With LDA+U, we obtain for InBiV2O8 in I-4m2 a volume of 13 Å³/atom.
Calculations on monoclinic SrS3O10 in P2_1/c with r2SCAN yield an E_hull of 0.0 meV per atom, an atomisation energy per atom of 4.52 eV per atom and a density of 2.68 g/cc.